Simulation summary

| compound | space group | functional | formation energy [eV per atom] |
|---|---|---|---|
| La2Ag2Zn | C2/m | r²SCAN | -0.29 |
| Ca2HgOsO6 | R3 | r²SCAN | -1.86 |
| Ti3TaIr2 | Cmmm | PBEsol | -0.65 |
| elemental bismuth | I-43d | r²SCAN+rVV10 | 0.13 |